At the MS1 level, NaBaScWO₆ (space group No. 216) shows a unit cell volume (40 atoms) of 530.9 Å³ and a volume per atom of 13.27 Å³.

At the r²SCAN+rVV10 level, NaLiPuCl6 (space group P-31c) shows a cell volume of 450.9 Å³, a number of atoms in the cell of 18 and a volume per atom of 25.05 Å³.

According to r²SCAN, B11 TiAg (space group P4/nmm) has a conventional cell volume (4 atoms) of 68.52 Å³ and a volume per atom of 17.13 Å³.

At the r²SCAN+rVV10 level, Pt₂InSe₃ (space group No. 164) shows a unit cell volume (Z = 2) of 253.3 Å³.

According to r²SCAN, Zr₁₁SnN₁₆ (space group No. 6) has a volume of the conventional unit cell of 348.6 Å³ and a number of atoms in the cell of 28.

At the PET-OMat-S (machine-learned potential) level, MgLa2 (space group I4/mmm) shows a unit-cell volume (6 atoms) of 200.1 Å³.

According to PBEsol, Pb₂BO₃Br (space group No. 150) has a volume of the conventional unit cell (7 atoms) of 141.9 Å³.

At the HSE12 level, Cd₄Hg₂Se₄TeS (space group No. 8) shows a volume of the unit cell of 704.3 Å³ and a number of formula units Z of 2.

According to PET-OMat-S (machine-learned potential), MgNbFeNi (space group No. 216) has a unit cell volume of 225.1 Å³ and a number of atoms in the cell of 16.

According to PBEsol, WMoGeSi₃ (space group No. 38) has a volume of the unit cell of 164.7 Å³, a number of formula units Z of 2 and a volume per atom of 13.72 Å³.

According to HISS, SrCa2Tl2As4 (space group C2/m) has a cell volume of 536.8 Å³, a number of atoms in the cell of 18 and a volume per atom of 29.82 Å³.

According to PBEsol, V₃Al₂C₂N₃ (space group No. 160) has a cell volume (hexagonal axes, Z = 3) of 257.7 Å³.